According to vdW-DF2, orthorhombic Mn2BiO5 (No. 55) (remark: in its own antiferromagnetic order) has a net moment of 0.00 μB/formula unit.

According to DFT (PBEsol), CaAg8Zn4 (I4/mmm) has a net moment of 0.00 μB/formula unit.

At the DFT (PBE) level, orthorhombic FeNaO3 (No. 62) shows a net moment of 0.00 μB/formula unit.

At the HSE06 hybrid DFT level, tetragonal CuNi3Fe2 (No. 123) (remark: another spin order may be lower) shows a net moment of 8.21 μB/formula unit.

At the r2SCAN meta-GGA level, NiFeS4 (P21/c) shows a net moment of 0.00 μB/formula unit.

At the r2SCAN meta-GGA level, rhombohedral CuCaCl6 (No. 148) (remark: another spin order may be lower) shows a net moment of 1.29 μB/formula unit.

According to HSE06 hybrid DFT, NaCuSe (P63/mmc) has a net moment of 0.00 μB/formula unit.

According to r2SCAN meta-GGA, monoclinic Ru4Th3Ac (No. 11) has a net moment of 0.00 μB/formula unit.

At the DFT-LDA level, CsCl-type CoBe shows a net moment of 0.22 μB/formula unit.

According to r2SCAN+rVV10, WCoSi (F-43m) has a net moment of 0.85 μB/formula unit.

According to r2SCAN meta-GGA, Zr3NbBe3Si3 (Amm2) has a net moment of 0.00 μB/formula unit.

At the DFT (PBE) level, cubic Cr4AlCuS8 (No. 216) (remark: other calculations of this phase find no net moment) shows a net moment of 12.00 μB/formula unit.